EAM (force field) run on W4Cu in #139 (remark: doubtful: it relaxed to a cell whose proportions differ from the given one's by over 8%) finished: C44 = 134.5 GPa, isotropic Poisson ratio (VRH) = 0.289, longitudinal wave speed cL in a polycrystal = 5.011 km s⁻¹, transverse elastic wave velocity in the polycrystal = 2.729 km s⁻¹, Debye temperature from elastic wave velocities = 364.5 K
PET-OMat-S (machine-learned potential) run on NbPt3 in #194 finished: C44 = 75.07 GPa, highest Gamma-point phonon wavenumber of the calculated cell = 175.2 cm⁻¹, isotropic Poisson ratio (VRH) = 0.326, longitudinal wave speed cL in a polycrystal = 4.527 km s⁻¹, transverse elastic wave velocity in the polycrystal = 2.301 km s⁻¹, Debye temperature from elastic wave velocities = 305.0 K